Calculated properties

According to SCAN, AlNiTi (Amm2) has a net moment per formula unit of 0.87 μB.
At the r2SCAN level, Be13Zr (Fm-3c) shows a total magnetization of 0.00 μB per formula unit.
According to PBE, ZnIr2Ta (Fm-3m) has a total magnetization of 0.00 μB per formula unit.
According to r2SCAN, AlCa3Sb3 (Pnma) has a magnetic moment of 0.00 μB per formula unit.